Computed values

VOF [P2$_{1}$/c] by HSE06 -> sizes of the largest moments within atomic spheres (V) 1.57 μB
Cs4KHg3F12 [Im-3m] by HSE06 -> sizes of the largest moments within atomic spheres (Hg) 0.12 μB
Rb$_{2}$CaZn$_{3}$F$_{12}$ [R-3m] by HSE06 -> sizes of the largest moments within atomic spheres (Zn) 0.21 μB, sizes of the largest moments within atomic spheres (F) 0.14 μB
Cs$_{3}$Hg$_{2}$MnCl$_{9}$ [R-3m] by HSE06 -> sizes of the largest moments within atomic spheres (Mn) 4.51 μB
TlCoCl$_{3}$ [Pbca] by HSE06 -> sizes of the largest moments within atomic spheres (Co) 2.67 μB
Rb$_{5}$Fe$_{3}$O$_{6}$ [I-42d] by HSE06 -> sizes of the largest moments within atomic spheres (Fe) 3.73 μB, sizes of the largest moments within atomic spheres (O) 0.15 μB
BaIr(PO$_{4}$)$_{2}$ [C2/m] by HSE06 -> sizes of the largest moments within atomic spheres (Ir) 0.48 μB
Li$_{2}$InCrO$_{4}$ [I-4m2] by HSE06 -> sizes of the largest moments within atomic spheres (Cr) 2.48 μB
CeNi(PO$_{4}$)$_{2}$ [P-3m1] by HSE06 -> sizes of the largest moments within atomic spheres (Ni) 1.76 μB
FeSn$_{2}$(BO$_{3}$)$_{2}$ [C2/m] by HSE06 -> sizes of the largest moments within atomic spheres (Fe) 3.46 μB
MgCo$_{3}$O(PO$_{4}$)$_{3}$ [P-1] by HSE06 -> sizes of the largest moments within atomic spheres (Co) 3.05 μB, sizes of the largest moments within atomic spheres (O) 0.20 μB
double perovskite BaYMn$_{2}$O$_{6}$ [C2/m] by HSE06 -> sizes of the largest moments within atomic spheres (Mn) 3.13 μB
Fe$_{2}$IrO$_{6}$ [Pnnm] by HSE06 -> sizes of the largest moments within atomic spheres (Fe) 3.92 μB, sizes of the largest moments within atomic spheres (Ir) 1.09 μB, sizes of the largest moments within atomic spheres (O) 0.29 μB
PbCoPuO$_{6}$ [P-31c] by HSE06 -> sizes of the largest moments within atomic spheres (Pu) 1.40 μB, sizes of the largest moments within atomic spheres (O) 0.10 μB
NaBiCu$_{2}$F$_{8}$ [I422] by HSE06 -> sizes of the largest moments within atomic spheres (Cu) 0.81 μB
MgNiCl$_{4}$ [Imma] by HSE06 -> sizes of the largest moments within atomic spheres (Ni) 1.69 μB